Simulation summary

ScNbC2 (space group R-3m), at the lattice parameters of TiNbC2; DFT (r2SCAN); bulk resistivity × MFP, c direction 25.64 10⁻¹⁶ Ω m²